formula, symmetry, system, observed, method, theoretical smallest valence-to-conduction band gap at the same k-point [eV]
monoclinic C₆H₈N₈O₈, "C2/m, monoclinic", at 3 gigapascals, -, HSE06+D3(BJ), 1.960
Sb2S3, P21/c, "+1.6% biaxial strain in the (010) plane, other dimensions held", "unstrained Sb2S3 (Pnma): smallest direct gap = 1.72 eV (single crystal, direct, optical absorption)", HLE17, 2.142
Na2PbBr4, Cmmm, -, -, HSE, 4.274
In2GaAlSe6, C2/c, "(110) surface, 8.7 Å film", -, HSE, 2.303